| Compound | Symmetry | Method | Result |
|---|---|---|---|
| Sc5PtIn4 | #123 | r2SCAN meta-GGA | ΔE_hull 35 meV/atom; crystal binding energy relative to isolated atoms 4.24 eV per atom; total DOS at the Fermi energy 0.59 per eV per atom; Sommerfeld parameter γ from the bare DOS at EF 13.8 mJ/(mol K²); mass per unit volume 6.79 g/cc; DFT+SOC formation energy -0.695 eV per atom |
| Sc2V4Al3C3 | #15 | r2SCAN meta-GGA | ΔE_hull 0.0 meV/atom; crystal binding energy relative to isolated atoms 5.69 eV per atom; total DOS at the Fermi energy 0.61 per eV per atom; Sommerfeld parameter γ from the bare DOS at EF 17.3 mJ/(mol K²); mass per unit volume 4.28 g/cc |
| SrBe3O4 | #190 | r2SCAN meta-GGA | S_vib at 50 K 4.8 J/(mol K); S_vib at 100 K 22.4 J/(mol K); S_vib at 200 K 64.8 J/(mol K); S_vib at 298 K 105.6 J/(mol K); S_vib at 600 K 209.6 J/(mol K); S_vib at 1000 K 301.6 J/(mol K) |
| AgPdO(AsO4) | #15 | r2SCAN meta-GGA | ΔE_hull 58 meV/atom; crystal binding energy relative to isolated atoms 3.75 eV per atom; total DOS at the Fermi energy 0.14 per eV per atom; Sommerfeld parameter γ from the bare DOS at EF 2.64 mJ/(mol K²); mass per unit volume 6.24 g/cc |
| TiAlIr2Co8 | #115 | PBEsol+DMFT | Sommerfeld coefficient 191.6 mJ/(mol K²) |
| LaMnO4 | #141 | r²SCAN+U | S_vib at 50 K 10.2 J/(mol K); S_vib at 100 K 36.6 J/(mol K); S_vib at 200 K 89.4 J/(mol K); S_vib at 298 K 131.4 J/(mol K); S_vib at 600 K 220.8 J/(mol K); S_vib at 1000 K 293.4 J/(mol K) |
| HfZr3H8 | I4/mmm | DFT (PBEsol) | mean linear expansion coefficient α at room temperature 5.472 ×10⁻⁶ K⁻¹; Grüneisen parameter at room temperature 1.266; Cp (300 K) 118.32 J/(mol K); entropy at 298.15 K 141.4 J/(mol K) |
| Hf3AuC2 | P63/mmc | r2SCAN meta-GGA | ΔE_hull 16 meV/atom; crystal binding energy relative to isolated atoms 7.20 eV per atom; total DOS at the Fermi energy 0.60 per eV per atom; Sommerfeld parameter γ from the bare DOS at EF 8.46 mJ/(mol K²); mass per unit volume 13.87 g/cc; DFT+SOC formation energy -0.919 eV per atom |